r²SCAN with HSE06 band edges predicts that F at an interstitial site in t-ZrO2 has a transition level (1+/1-) above E_v of 1.96 eV and a transition level (1+/1-) below E_c of 3.75 eV.
r²SCAN+rVV10 predicts that a film of orthorhombic platinum monogermanide (101) on cubic yttrium platinum antimonide (110) has a minimum distance across the interface d_min of 2.54 Å and an interface dipole of 1.26 eV.
DD-RSH-CAM with spin-orbit coupling predicts that In5As3Se3 (space group Pmm2, no. 25) has a calculated band gap of 1.03 eV.
r2SCAN predicts that a (0001)-oriented Ti2Mo5 surface (space group R-3m, no. 166) (d_slab = 12.7 Å) has a calculated band gap of 0.00 eV.
r2SCAN predicts that ZrNbAu (space group P4/nmm) has a shear modulus G of 48.3 GPa, an elastic modulus (E) of 131 GPa, a Poisson ratio of 0.35, a density ρ of 11 g/cm3, a bulk modulus −V(∂P/∂V) of 149 GPa and an A^U of 0.18.
r2SCAN gives BaAg3Ga2 (space group P6/mmm, no. 191) an E_form of -0.21 eV/atom.
r2SCAN gives CaCrNiP2 (space group I-4m2, no. 119) a stiffness coefficient c11 of 184 GPa, a stiffness coefficient c12 of 57.5 GPa, a stiffness coefficient c13 of 47.2 GPa, a stiffness coefficient c33 of 78.4 GPa, a stiffness coefficient c44 of 20.7 GPa and a stiffness coefficient c66 of 74.9 GPa.
HSE06 gives V3P6O20 (space group C222_1, no. 20) a largest sphere-integrated V moment magnitude of 1.56 μ_B.
rVV10 gives an I dopant on a Te site (site 2 of 3) in Sb4Te3 (space group C2/m, no. 12) (1 in every 18 substituted) a ΔE_sub of -0.28 eV.
r²SCAN+rVV10 with HSE06 band edges gives cubic gadolinium oxide (110) on orthorhombic lithium triborate (100) (remark: 4f levels left out) a VBO (Gd2O3 − LiB3O5) of 1.57 eV and a CBO (Gd2O3 − LiB3O5) of -1.46 eV.
r²SCAN+rVV10 gives Y5TeSe4 (space group C2/m, no. 12) a 450 nm reflectance of 16 %, a 550 nm reflectance of 48 %, a 633 nm reflectance of 66 % and a 650 nm reflectance of 69 %.
HSE06 gives RbBa2Ni2F11 (space group I4/mmm, no. 139) a largest sphere-integrated Ni moment magnitude of 0.84 μ_B.
MACE-MPA-0 (machine-learned potential) gives Y5Sc3O4 (space group C2, no. 5) a speed of sound (shear waves, polycrystal) of 3.008 km s⁻¹ and a Debye temperature (elastic) of 378.3 K.
r²SCAN + spin-orbit coupling predicts that Ca3P4 (space group Fdd2) (remark: The undoped crystal's own electrons and holes change the coefficient by 10 μV/K or more up to 10¹⁹ per cm³ at 900 K, and the second set's often at heavier doping and lower temperature too. Those values hang on the gap, and on giving electrons and holes the same relaxation time. r2SCAN usually makes a gap too narrow. HSE06 gives these bands a gap of 1.47 eV) has a thermopower of the undoped material at 600 K assuming DOS-proportional scattering of -780 μV K⁻¹ and a thermopower of the undoped material at 900 K assuming DOS-proportional scattering of -515 μV K⁻¹.
r2SCAN predicts that MgNiP (space group P4/nmm) has a 450 nm reflectance of 37 %, a 550 nm reflectance of 34 %, a 633 nm reflectance of 23 % and a 650 nm reflectance of 22 %.
HSE06 gives PuAl2 (space group Fd-3m, no. 227) (remark: not the ground state) a spin polarization near the Fermi level of 56.91 % and a maximum site-projected spin moment of 5.267 μ_B.